Task: estimate the r2SCAN with independent particles and HSE06's gap, at long wavelengths result for SnWO4 in C2/c.
Answer: long-wave birefringence by independent particles 0.163 and long-wave refractive index by independent particles 2.25

Q: What does r2SCAN+rVV10 with independent particles and HSE06's gap, at long wavelengths give for NaCuS in Pnma, no. 62?
A: The long-wave birefringence by independent particles is 0.424 and the long-wave refractive index by independent particles is 2.12.